Computed values

Crystal  Symmetry  System  Theory  Remark  Result
Fr3HCl2  P-3m1  -  HSEsol  -  computed smallest direct gap 3.942 eV; hole mass (harmonic mean over directions) 5.764 m_e; shear modulus (Hill average) 6.19 GPa; Young's modulus (Hill average) 15.83 GPa; elastic constant C11 18.73 GPa; elastic constant C12 6.80 GPa
Y2Si(011) slab  Cmcm  -  r2SCAN  -  work function 3.39 eV
ordered AlP0.5Sb0.5  Pmc2_1  uniaxial strain ε = -1.2% along [001]  r²SCAN+D3(BJ)-ATM  doubtful  static dielectric constant 10.8
GaKH4  Pnma  point defect Zn_Ga  DD-RSH-CAM  further charges may be stable  transition level above valence band (+1/-1) 4.75 eV; transition level below conduction band (+1/-1) 3.48 eV